DFT results

r²SCAN gives CuAu₄Zn₂Ge (R3̄m) an E above hull of 104 meV atom⁻¹, a crystal binding energy relative to isolated atoms of 3.09 eV per atom, a density of states at the Fermi level of 0.26 per eV per atom, a band value of the electronic specific heat coefficient of 4.96 mJ/(mol K²), a crystal density of 13.65 g/cm3 and a heat of formation with spin-orbit effects included of -0.042 eV per atom.

r²SCAN gives Ba3Rh3In (Cmcm) an E above hull of 7 meV atom⁻¹, a crystal binding energy relative to isolated atoms of 3.90 eV per atom, a density of states at the Fermi level of 0.52 per eV per atom, a band value of the electronic specific heat coefficient of 8.54 mJ/(mol K²) and a crystal density of 7.22 g/cm3.

r²SCAN predicts that Ca₂Rh₄Ga₃Ge (P4̄m2) has an E above hull of 51 meV atom⁻¹, a crystal binding energy relative to isolated atoms of 4.59 eV per atom, a density of states at the Fermi level of 0.38 per eV per atom, a band value of the electronic specific heat coefficient of 8.9 mJ/(mol K²) and a crystal density of 7.11 g/cm3.

r²SCAN gives SrMg (Pm-3m) an E above hull of 37 meV atom⁻¹, a crystal binding energy relative to isolated atoms of 1.80 eV per atom, a density of states at the Fermi level of 0.89 per eV per atom, a band value of the electronic specific heat coefficient of 4.18 mJ/(mol K²) and a crystal density of 2.51 g/cm3.